Simulation summary

Formula & Symmetry & Functional & Result \\
\hline
TaNbZn4 & F-43m & r2SCAN & electric field gradient (EFG) V$_{zz}$ at tantalum nuclei 0.00 ×10²¹ V/m²; electric field gradient (EFG) V$_{zz}$ at niobium nuclei 0.00 ×10²¹ V/m²; electric field gradient (EFG) V$_{zz}$ at zinc nuclei 4.87 ×10²¹ V/m²; asymmetry parameter η of the Zn EFG tensor 0.00; absolute value of the nuclear quadrupole coupling constant of zinc 14.4 MHz; maximum zinc nuclear quadrupole resonance (NQR) frequency 4.31 MHz \\
Y6Se5S & C2/m & r2SCAN & electric field gradient (EFG) V$_{zz}$ at sulfur nuclei 0.22 ×10²¹ V/m²; asymmetry parameter η of the S EFG tensor 0.51; absolute value of the nuclear quadrupole coupling constant of sulfur 0.370 MHz; maximum sulfur nuclear quadrupole resonance (NQR) frequency 0.193 MHz \\